Calculated properties

When Ca2LaNi6Zn9 [P6/mmm, #191] is calculated with DFT-r2SCAN, the bulk modulus is 98 GPa.